Computed values

With r2SCAN, we obtain for Zr4NbN2 (I4/mmm) (spin-orbit: if heavy) a logarithmic mean energy of the phonons that couple in r2SCAN, with any correction for spin-orbit coupling of 10.3 meV, a London penetration depth without defects in r2SCAN, with any correction for spin-orbit coupling of 64 nm, a coherence length without defects in r2SCAN, with any correction for spin-orbit coupling of 19 nm, a spread of the superconducting gap over the Fermi surface in r2SCAN, with any correction for spin-orbit coupling of 51 % and a product of λ and the phonons' mean square energy in r2SCAN, with any correction for spin-orbit coupling of 462 meV².
With r2SCAN, we obtain for orthorhombic TiAl<sub>9</sub> (Cmmm) (spin-orbit: if heavy) a logarithmic mean energy of the phonons that couple in r2SCAN, with any correction for spin-orbit coupling of 27.1 meV, a London penetration depth without defects in r2SCAN, with any correction for spin-orbit coupling of 38 nm, a coherence length without defects in r2SCAN, with any correction for spin-orbit coupling of 7284 nm and a product of λ and the phonons' mean square energy in r2SCAN, with any correction for spin-orbit coupling of 322 meV².